First-principles data

crystal  space group  method  remark  result
Ba3Sr3Sb2N2  P63/mmc, no. 194  HSE06 with spin–orbit coupling  -  conductivity-to-relaxation-time ratio (undoped, a direction, 600 K) 1.6e-05 ×10¹⁸ per Ω m s; conductivity-to-relaxation-time ratio (undoped, a direction, 900 K) 0.0020 ×10¹⁸ per Ω m s; intrinsic σ/τ along c at 600 K 2.4e-05 ×10¹⁸ per Ω m s; intrinsic σ/τ along c at 900 K 0.0024 ×10¹⁸ per Ω m s
Ag2HgSnSe2S2  C2, no. 5  r2SCAN with spin–orbit coupling  The undoped crystal's own electrons and holes change the coefficient by 10 μV/K or more up to 10¹⁸ per cm³ at 300 K, up to 10¹⁹ at 600 K and up to 10²⁰ at 900 K, and the second set's often at heavier doping and lower temperature too. Those values, of which some even have their sign reversed, hang on the gap, and on giving electrons and holes the same relaxation time. r2SCAN usually makes a gap too narrow. HSE06 gives these bands a gap of 0.74 eV  undoped electrical conductivity over relaxation time along the best-conducting direction at 300 K 0.030 ×10¹⁸ per Ω m s; undoped electrical conductivity over relaxation time along the best-conducting direction at 600 K 0.56 ×10¹⁸ per Ω m s; undoped electrical conductivity over relaxation time along the best-conducting direction at 900 K 1.8 ×10¹⁸ per Ω m s; σ_2/τ (undoped, 300 K) 0.030 ×10¹⁸ per Ω m s; σ_2/τ (undoped, 600 K) 0.55 ×10¹⁸ per Ω m s; σ_2/τ (undoped, 900 K) 1.7 ×10¹⁸ per Ω m s
Na2CuAs  Cmcm, no. 63  HSE06 with spin–orbit coupling  -  σ/τ at zero doping and T = 600 K 2e-05 ×10¹⁸ per Ω m s; σ/τ at zero doping and T = 900 K 0.0028 ×10¹⁸ per Ω m s
Ge3As2P  C2/m, no. 12  r2SCAN with spin–orbit coupling  The undoped crystal's own electrons and holes change the coefficient by 10 μV/K or more up to 10¹⁸ per cm³ at 600 K and up to 10¹⁹ at 900 K, and the second set's often at heavier doping and lower temperature too. Those values hang on the gap, and on giving electrons and holes the same relaxation time. r2SCAN usually makes a gap too narrow. HSE06 gives these bands a gap of 0.98 eV  σ/τ at zero doping and T = 600 K 0.013 ×10¹⁸ per Ω m s; σ/τ at zero doping and T = 900 K 0.21 ×10¹⁸ per Ω m s
InGa3Sb4  P-43m  r2SCAN with spin–orbit coupling  The undoped crystal's own electrons and holes change the coefficient by 10 μV/K or more up to 10¹⁹ per cm³ at 300 K, up to 10¹⁹ at 600 K and up to 10¹⁹ at 900 K, and the second set's often at heavier doping and lower temperature too. Those values, of which some even have their sign reversed, hang on the gap, and on giving electrons and holes the same relaxation time. r2SCAN can close a real gap  σ/τ at zero doping and T = 300 K 0.31 ×10¹⁸ per Ω m s; σ/τ at zero doping and T = 600 K 0.81 ×10¹⁸ per Ω m s; σ/τ at zero doping and T = 900 K 1.9 ×10¹⁸ per Ω m s
Ca3As2P  P-62m  r2SCAN with spin–orbit coupling  The undoped crystal's own electrons and holes change the coefficient by 10 μV/K or more up to 10¹⁹ per cm³ at 300 K, up to 10²⁰ at 600 K and up to 10²⁰ at 900 K, and the second set's often at heavier doping and lower temperature too. Those values, of which some even have their sign reversed, hang on the gap, and on giving electrons and holes the same relaxation time. r2SCAN usually makes a gap too narrow. HSE06 gives these bands a gap of 0.37 eV  σ/τ at zero doping and T = 300 K 0.45 ×10¹⁸ per Ω m s; σ/τ at zero doping and T = 600 K 2.9 ×10¹⁸ per Ω m s; σ/τ at zero doping and T = 900 K 7.3 ×10¹⁸ per Ω m s
Hf2Pd2AlBi  I-42d, no. 122  r2SCAN with spin–orbit coupling  The undoped crystal's own electrons and holes change the coefficient by 10 μV/K or more up to 10¹⁹ per cm³ at 600 K and up to 10²⁰ at 900 K, and the second set's often at heavier doping and lower temperature too. Those values, of which some even have their sign reversed, hang on the gap, and on giving electrons and holes the same relaxation time. HSE06 gives these bands a gap of 0.56 eV  conductivity-to-relaxation-time ratio (undoped, a direction, 300 K) 0.00056 ×10¹⁸ per Ω m s; conductivity-to-relaxation-time ratio (undoped, a direction, 600 K) 0.13 ×10¹⁸ per Ω m s; conductivity-to-relaxation-time ratio (undoped, a direction, 900 K) 1.0 ×10¹⁸ per Ω m s; intrinsic σ/τ along c at 300 K 0.00031 ×10¹⁸ per Ω m s; intrinsic σ/τ along c at 600 K 0.089 ×10¹⁸ per Ω m s; intrinsic σ/τ along c at 900 K 0.78 ×10¹⁸ per Ω m s
Tl2Hg2PdCl8  C2/m  r2SCAN with spin–orbit coupling  The holes are so heavy that they may hop rather than move in bands, which the calculation assumes  undoped electrical conductivity over relaxation time along the best-conducting direction at 900 K 0.00056 ×10¹⁸ per Ω m s; σ_2/τ (undoped, 900 K) 5.7e-05 ×10¹⁸ per Ω m s; relaxation-time-normalized conductivity at 900 K (undoped, third-highest principal value) 1.8e-05 ×10¹⁸ per Ω m s